DFT results

At the r2SCAN+U level, ZnCo$_{3}$Fe$_{7}$GeO$_{16}$ (space group Cm) shows a ρ$_{calc}$ of 5.31 g/cc and a decomposition energy (negative if stable) of 32 meV per atom.
Measurements on CaCl2 (Pnnm) find a cohesive energy of 1217.4 kJ/mol (298 K, standard enthalpy of atomisation). Measurements on CaCl2 (hydrophilite, Pnnm) find a density of 2.2 g/cm³ (X-ray). According to r2SCAN, calcium chloride (CaCl$_{2}$) (space group P4$_{2}$/mnm) has a ρ$_{calc}$ of 2.16 g/cc and a cohesive energy per atom of 4.28 eV atom⁻¹.
At the r2SCAN+rVV10 level, melt-quenched amorphous Si–Ca–O–N (29.6 at.% Si, 12.1 at.% Ca, 32.7 at.% O and 25.7 at.% N) (remark: a learned potential made the glass) shows a volumetric mass density of 2.791 g/cc, a Young modulus of 112.689 GPa, an average cation CN of 4.569, a bond length averaged over all bonds of 1.976 angstrom and a formation energy per atom (E$_{form}$) of -2.229 eV atom⁻¹.
In experiments on Hf3N4 (cubic (c-Hf3N4), I-43d), the density is 13.06 g/cm³. At the r2SCAN level, hafnium(IV) nitride (Hf$_{3}$N$_{4}$) (space group Cmcm) shows a ρ$_{calc}$ of 11.82 g/cc and a cohesive energy per atom of 7.32 eV atom⁻¹.